Calculated properties

T-TaGdO$_{4}$; DFT-r2SCAN; electron density-of-states effective mass: 9.4 m0; conduction band effective density of states N$_{c}$ at room temperature: 7.2e+20 per cm³; energy of the next same-spin conduction band above the lowest conduction band: 0.02 eV; m$_{h}$*: 3.1 m0; valence-band density-of-states effective mass: 5.9 m0; valence band effective density of states N$_{v}$ at room temperature: 3.6e+20 per cm³
YLiCl$_{4}$ in I4$_{1}$/a; DFT-r2SCAN; electron density-of-states effective mass: 8.9 m0; conduction band effective density of states N$_{c}$ at room temperature: 6.6e+20 per cm³; gap to the next-higher conduction band: 0.00 eV; m$_{h}$*: 2.9 m0; valence-band density-of-states effective mass: 8.9 m0; valence band effective density of states N$_{v}$ at room temperature: 6.6e+20 per cm³